DFT results

compound; symmetry; functional; CIELAB lightness L*; color coordinate a*; CIE b*; CIELAB chroma
RbAu4In2 intermetallic; I4/mcm, #140; r2SCAN; 79; -1; 2; 2
BaRh5As3; Cmcm; r2SCAN; 79; 1; 2; 2
Sc3ZrSn2 intermetallic; Cmmm, #65; r2SCAN; 75; 2; 5; 5
ThCr2Si2-type SrCo2Si2; -; r2SCAN; 72; 0.00; 5; 5
Rb4AcPa3O12; Im-3m; r2SCAN; 23; 0.00; -14; 14
VMnPtGa intermetallic; F-43m, #216; r2SCAN; 76; -1; 5; 5
TiPtCuIn intermetallic; F-43m, #216; r2SCAN; 72; 0.00; 3; 3
IrZnIn intermetallic; Pmmm, #47; r2SCAN; 71; 7; 17; 18
Ti4W2C3P3; C2/c; r2SCAN; 76; 0.00; 2; 2
SrRhZnGe2 (strontium rhodium zinc germanide); I-4m2, #119; r2SCAN; 69; -5; -9; 10
ScHf3Co2 intermetallic; Pmc21, #26; r2SCAN; 76; 2; -1; 2
LaRhIrGa2 intermetallic; I-4m2, #119; r2SCAN; 78; 0.00; 4; 4
TiNbCu2Sn4 intermetallic; P4mm, #99; r2SCAN; 80; 0.00; 3; 3
ordered Hf0.5Ti0.5; Cmcm, #63; r2SCAN; 81; 1; 3; 3
CaPdAsO6; P312, #149; r2SCAN; 48; -3; -10; 10
Ni7Sb3 (nickel antimonide); C2/m, #12; r2SCAN; 79; 0.00; 9; 9